Simulation summary

Task: estimate the r2SCAN result for LuAl2GeSi (P3m1).
Answer: E_form -0.4 eV/atom

Q: What does PBE give for Eu(OH)Cl (P63mc)?
A: The E_form is -2.1 eV/atom.

Task: estimate the r2SCAN+U result for RbNiO2 (Pna2_1).
Answer: E_form -1.2 eV/atom

Q: What does r2SCAN give for MnCuZn2 (Fm-3m)?
A: The E_form is -0.1 eV/atom.